First-principles data

compound; symmetry; functional; result
FeCoP; Pnma; r2SCAN; "dω_max/dP 2.9 cm-1/GPa; γi of the highest-frequency mode 1.09; minimum mode Grüneisen parameter for frequencies at or above 50 cm-1 1.09; bulk modulus (K) 182 GPa"
R3m MoS2(0001) on top of P-62m CaP(10-10); -; r2SCAN+rVV10 with HSE06 band edges; "VBO (MoS2 − CaP) -0.733 eV; CBO (MoS2 − CaP) -0.349 eV"